Within r2SCAN+rVV10, Be₄P₂Te in P3m1 is found to have a unit-cell volume of 109.5 Å³ and a number of formula units Z of 1.
Within optB88-vdW, Cu₃In₂AlO₆ in C2/m is found to have a unit cell volume of 311.9 Å³, a number of formula units Z of 2 and a volume per atom of 13.00 Å³.
Within HSE12s, Ti₂WAl₅ in Pmmm is found to have a unit-cell volume (Z = 1) of 123.6 Å³.
Ta₄W₂Al₃C₃ in C2/c was studied in r²SCAN, where its volume of the conventional unit cell equals 665.3 Å³ and its number of formula units Z equals 4.
Within GGA-PBEsol, Al8C4S3O in R3m is found to have a unit cell volume (hexagonal axes) of 713.5 Å³, a number of atoms in the cell of 48 and a volume per atom of 14.86 Å³.
Within MACE-MPA-0 (machine-learned potential), FeNiSi₂ in Pmn2₁ is found to have a unit cell volume of 94.40 Å³ and a number of atoms in the cell of 8.
Within MACE-MPA-0 (machine-learned potential), Ba₃SrZnAu in Pmm2 is found to have a conventional cell volume of 261.9 Å³, a number of formula units Z of 1 and a volume per atom of 43.66 Å³.
Ca₃Ni₄Zn₂ in C2/m was studied in r²SCAN, where its unit cell volume equals 328.9 Å³ and its number of formula units Z equals 2.
Within PET-OMat-S (machine-learned potential), ZnMnSSe in R3m is found to have a conventional cell volume (hexagonal axes) of 220.7 Å³, a number of atoms in the cell of 12 and a volume per atom of 18.39 Å³.
NaMn₂F₆ in Pc was studied in r2SCAN+U, where its conventional cell volume equals 236.0 Å³ and its number of formula units Z equals 2.
Ta₃NbO₁₀ in Pm was studied in MACE-MPA-0 (machine-learned potential) (remark: doubtful), where its cell volume V equals 199.7 Å³ and its number of atoms in the cell equals 14.
Ta₃W₂Mo in P3m1 was studied in DFT-LDA, where its conventional cell volume (6 atoms) equals 96.45 Å³.
Within r²SCAN, WN₂ in P6̄m2 is found to have a unit cell volume of 28.56 Å³ and a number of formula units Z of 1.
KAlO2 in Pbca was studied in r²SCAN, where its volume of the unit cell equals 912.0 Å³ and its number of formula units Z equals 16.
Within GAM, Sc₃Pt₂Sn₃ in P6̄2m is found to have a unit cell volume (Z = 1) of 165.6 Å³.
Na₂AgPO₄ in I4̄2m was studied in r²SCAN, where its cell volume V equals 216.5 Å³ and its number of atoms in the cell equals 16.
Within r²SCAN, Nb₅TcNi₂B₆ in Cm is found to have a volume of the unit cell of 306.6 Å³, a number of formula units Z of 2 and a volume per atom of 10.95 Å³.
Within r²SCAN, LaRu2PdGa4 in R-3m is found to have a unit-cell volume (hexagonal axes, Z = 3) of 420.2 Å³.
Mg₄SeTe₃ in I4̄2m was studied in DFT-LDA, where its cell volume V equals 489.1 Å³ and its number of atoms in the cell equals 16.
WO3 in Pm-3m was studied in DFT-LDA, where its unit cell volume (Z = 1) equals 54.54 Å³.
Within r2SCAN+D3(BJ), TiS₃ in P2₁/m is found to have a volume of the unit cell (8 atoms) of 147.3 Å³ and a volume per atom of 18.41 Å³.
BaSr₂Tl₃S₃Cl₃ in Cm was studied in r2SCAN+rVV10, where its unit cell volume (24 atoms) equals 747.9 Å³.
Within r²SCAN, CrAl12 in Im-3 is found to have a cell volume V (Z = 2) of 414.1 Å³ and a volume per atom of 15.93 Å³.
Within r2SCAN+D3(BJ)-ATM, Y₅CSe₄ in I4/m is found to have a volume of the conventional unit cell of 446.6 Å³ and a number of formula units Z of 2.